ScV3O4Cl4 (Fmm2) by HSE12 (remark: doubtful: it includes the strain energy of another functional's geometry) => mixing enthalpy with respect to Pmmn ScOCl and Pmmn VOCl 6.614 meV per atom